| crystal | space group | functional | remark | result |
|---|---|---|---|---|
| Cu3BS3 | Cc | r2SCAN | - | cell volume (28 atoms) 430.9 Å³ |
| Bi2FeAlO6 | R3, no. 146 | MACE-MPA-0 (machine-learned potential) | not the ground state | volume of the conventional unit cell (hexagonal axes, 30 atoms) 370.7 Å³ |
| HfPdNiZn | F-43m, no. 216 | PBEsol | - | cell volume V (16 atoms) 233.8 Å³; volume per atom 14.61 Å³ |
| AuNiS2 | C2/c, no. 15 | PET-OMat-S (machine-learned potential) | - | unit cell volume (Z = 4) 280.7 Å³ |
| Ga2Al2P3Sb | R3m, no. 160 | r2SCAN | - | cell volume (hexagonal axes) 538.2 Å³; number of formula units Z 3; volume per atom 22.43 Å³ |
| Y2BiAs | R-3m, no. 166 | r2SCAN+rVV10 | - | unit cell volume (hexagonal axes) 331.0 Å³; number of formula units Z 3 |
| GaVO4 | P2/c, no. 13 | PBEsol+U | - | volume of the unit cell 116.6 Å³; number of formula units Z 2 |
| K3RbCd2Cl4Br4 | Amm2 | PBEsol | - | cell volume (28 atoms) 875.1 Å³; volume per atom 31.25 Å³ |
| MoAl2 | I41/amd, no. 141 | PET-OMAD-S (machine-learned potential) | - | unit cell volume (24 atoms) 356.2 Å³ |
| marcasite-type RuSb2 | Pnnm, no. 58 | rVV10 | - | unit cell volume 135.8 Å³; number of atoms in the cell 6 |
| ordered Sn0.2Si0.3Ge0.5 | Cm, no. 8 | PET-OMAD-S (machine-learned potential) | - | volume of the conventional unit cell (20 atoms) 477.3 Å³; volume per atom 23.86 Å³ |
| B4As3P | Cm, no. 8 | GFN1-xTB (tight binding) | - | cell volume V 204.8 Å³; number of atoms in the cell 16 |
| Ni2IrPtCu2Al2 | P-4m2, no. 115 | r2SCAN | - | volume of the unit cell (Z = 1) 101.1 Å³ |
| SrMn4(PO4)6 | R-3, no. 148 | r2SCAN+U | - | unit cell volume (hexagonal axes) 1237 Å³; number of formula units Z 3 |
| Nb2Mn | I4/mcm, no. 140 | r2SCAN+rVV10 | - | volume of the unit cell (Z = 4) 194.5 Å³ |
| SnC2SbH7 | R3m | r2SCAN+rVV10 | - | cell volume V (hexagonal axes) 475.5 Å³; number of atoms in the cell 33 |
| Mg3Pb4Se7 | C2/m, no. 12 | r2SCAN | - | volume of the conventional unit cell (Z = 2) 724.8 Å³; volume per atom 25.89 Å³ |
| SnP7 | P-3, no. 147 | r2SCAN | - | conventional cell volume (Z = 2) 425.1 Å³ |
| BaNi8As4 | I4/m, no. 87 | PBE | - | volume of the conventional unit cell 392.6 Å³; number of formula units Z 2 |
| CaSnSiO5 | C2/c, no. 15 | rVV10 | - | volume of the unit cell 403.8 Å³; number of formula units Z 4 |
| BiScO4 | I41md, no. 109 | r2SCAN | - | volume of the conventional unit cell 311.3 Å³; number of atoms in the cell 24; volume per atom 12.97 Å³ |
| MoGaGe | P3212, no. 153 | r2SCAN | - | unit-cell volume 135.4 Å³; number of formula units Z 3; volume per atom 15.04 Å³ |
| CdMnSe2 | P3m1, no. 156 | SevenNet-l3i5+D3(BJ) (machine-learned potential) | - | unit-cell volume (4 atoms) 107.1 Å³; volume per atom 26.77 Å³ |
| Nb3Se2 | I4/mmm | optB88-vdW | - | volume of the conventional unit cell (10 atoms) 201.0 Å³; volume per atom 20.10 Å³ |
| CaZr2Zn6 | P6/mmm, no. 191 | r2SCAN | - | unit-cell volume (Z = 1) 161.1 Å³ |
| SnGe4SSe4 | C2/m, no. 12 | optB88-vdW | - | volume of the unit cell 482.9 Å³; number of formula units Z 2 |
| Ta5Al | C2/m, no. 12 | r2SCAN | - | cell volume V 213.1 Å³; number of formula units Z 2 |
| W3AlC2 | P63/mmc, no. 194 | MACE-MPA-0 (machine-learned potential) | - | unit cell volume (Z = 2) 147.0 Å³ |
| RbPa(BO3)2 | C2/c, no. 15 | r2SCAN | - | volume of the conventional unit cell (40 atoms) 607.6 Å³ |
| SrZn2In2 | I4/mmm, no. 139 | r2SCAN | - | volume of the conventional unit cell 235.6 Å³; number of formula units Z 2; volume per atom 23.56 Å³ |
| BaZrN2 | P4/nmm, no. 129 | HSE06 | - | cell volume (Z = 2) 144.7 Å³ |
| Cd4GeS6 | Cc, no. 9 | PBEsol | - | unit cell volume 1010 Å³; number of atoms in the cell 44 |